Calculations on RbY2CuS4 in Cmcm with DFT-r2SCAN yield a bulk over shear modulus of 1.68, a longitudinal sound speed of 5.09 km/s, a transverse sound speed of 2.93 km/s, a mean sound speed of 3.25 km/s, a Debye temperature of 339 K and a minimum lattice thermal conductivity of 0.74 W/(m K).
Calculations on tetragonal Ti3RhPt2 in P4/mmm with DFT-r2SCAN (remark: metallic, and in good metals electrons carry most of the heat) yield a bulk over shear modulus of 2.55, a longitudinal sound speed of 5.22 km/s, a transverse sound speed of 2.65 km/s, a mean sound speed of 2.97 km/s, a Debye temperature of 357 K and a minimum lattice thermal conductivity of 0.95 W/(m K).
Calculations on triclinic C4H5N3I2 in P-1 with r²SCAN+rVV10 yield a bulk over shear modulus of 2.09, a longitudinal sound speed of 2.58 km/s, a transverse sound speed of 1.40 km/s, a mean sound speed of 1.56 km/s, a Debye temperature of 193 K and a minimum lattice thermal conductivity of 0.52 W/(m K).
With DFT-r2SCAN, we obtain for hexagonal ZnTi4N2S in P-6m2 (remark: metallic, and in good metals electrons carry most of the heat) a bulk over shear modulus of 1.49, a longitudinal sound speed of 7.72 km/s, a transverse sound speed of 4.60 km/s, a mean sound speed of 5.09 km/s, a Debye temperature of 652 K and a minimum lattice thermal conductivity of 1.7 W/(m K).
Calculations on Sc3ZrAl8 in R3m with DFT-r2SCAN (remark: metallic, and in good metals electrons carry most of the heat) yield a bulk over shear modulus of 1.17, a longitudinal sound speed of 7.98 km/s, a transverse sound speed of 5.05 km/s, a mean sound speed of 5.55 km/s, a Debye temperature of 633 K and a minimum lattice thermal conductivity of 1.5 W/(m K).
Calculations on Cu2HgSnTe3Se in Cm with r²SCAN+rVV10 yield a bulk over shear modulus of 2.68, a longitudinal sound speed of 3.49 km/s, a transverse sound speed of 1.74 km/s, a mean sound speed of 1.96 km/s, a Debye temperature of 191 K and a minimum lattice thermal conductivity of 0.42 W/(m K).
With DFT-r2SCAN, we obtain for Zr4Ni2S in C2/m (remark: metallic, and in good metals electrons carry most of the heat) a bulk over shear modulus of 2.58, a longitudinal sound speed of 5.49 km/s, a transverse sound speed of 2.77 km/s, a mean sound speed of 3.11 km/s, a Debye temperature of 351 K and a minimum lattice thermal conductivity of 0.88 W/(m K).
With DFT-r2SCAN, we obtain for orthorhombic ScRhSn2 in Cmcm (remark: metallic, and in good metals electrons carry most of the heat) a bulk over shear modulus of 3.27, a longitudinal sound speed of 4.38 km/s, a transverse sound speed of 2.04 km/s, a mean sound speed of 2.30 km/s, a Debye temperature of 250 K and a minimum lattice thermal conductivity of 0.63 W/(m K).
With DFT-r2SCAN, we obtain for orthorhombic PrMnSi2 in Cmcm (remark: metallic, and in good metals electrons carry most of the heat) a bulk over shear modulus of 1.25, a longitudinal sound speed of 5.58 km/s, a transverse sound speed of 3.48 km/s, a mean sound speed of 3.83 km/s, a Debye temperature of 428 K and a minimum lattice thermal conductivity of 0.98 W/(m K).
Calculations on Sc2Pd4InSn in R-3m with DFT-r2SCAN (remark: metallic, and in good metals electrons carry most of the heat) yield a bulk over shear modulus of 3.24, a longitudinal sound speed of 4.62 km/s, a transverse sound speed of 2.16 km/s, a mean sound speed of 2.43 km/s, a Debye temperature of 279 K and a minimum lattice thermal conductivity of 0.74 W/(m K).
Calculations on tetragonal Ir2WAl in P4/mmm with DFT-r2SCAN (remark: metallic, and in good metals electrons carry most of the heat) yield a bulk over shear modulus of 1.64, a longitudinal sound speed of 5.60 km/s, a transverse sound speed of 3.25 km/s, a mean sound speed of 3.61 km/s, a Debye temperature of 444 K and a minimum lattice thermal conductivity of 1.2 W/(m K).
Calculations on Sc3WB7 in Cmcm with DFT-r2SCAN (remark: metallic, and in good metals electrons carry most of the heat) yield a bulk over shear modulus of 1.08, a longitudinal sound speed of 8.93 km/s, a transverse sound speed of 5.75 km/s, a mean sound speed of 6.31 km/s, a Debye temperature of 861 K and a minimum lattice thermal conductivity of 2.4 W/(m K).
With DFT-r2SCAN, we obtain for tetragonal Ca2YCu in P4mm (remark: metallic, and in good metals electrons carry most of the heat) a bulk over shear modulus of 1.66, a longitudinal sound speed of 4.23 km/s, a transverse sound speed of 2.44 km/s, a mean sound speed of 2.71 km/s, a Debye temperature of 258 K and a minimum lattice thermal conductivity of 0.52 W/(m K).
With r²SCAN+U, we obtain for tetragonal Nd2Mo2O7 in I41/a a bulk over shear modulus of 2.21, a longitudinal sound speed of 6.73 km/s, a transverse sound speed of 3.57 km/s, a mean sound speed of 3.99 km/s, a Debye temperature of 502 K and a minimum lattice thermal conductivity of 1.4 W/(m K).
With DFT-r2SCAN, we obtain for Sc8Se3S4 in C2/m (remark: metallic, and in good metals electrons carry most of the heat) a bulk over shear modulus of 1.88, a longitudinal sound speed of 6.07 km/s, a transverse sound speed of 3.39 km/s, a mean sound speed of 3.77 km/s, a Debye temperature of 416 K and a minimum lattice thermal conductivity of 0.98 W/(m K).
Calculations on monoclinic C12HNF10 in C2 with r²SCAN+rVV10 yield a bulk over shear modulus of 2.65, a longitudinal sound speed of 3.45 km/s, a transverse sound speed of 1.73 km/s, a mean sound speed of 1.94 km/s, a Debye temperature of 261 K and a minimum lattice thermal conductivity of 0.79 W/(m K).